r²SCAN shifted to the HSE06 gap run on ErPdSb in F-43m (remark: 4f levels left out) finished: static refractive index n(0) = 3.89, electronic contribution to the dielectric constant = 15.1, real part of the complex refractive index at 589 nm = 4.34, direct absorption edge (α = 1 μm⁻¹) = 1.28 eV, computed blueshift of the absorption onset from the bandgap = 0.86 eV, direct absorption edge (α = 10 μm⁻¹) = 1.41 eV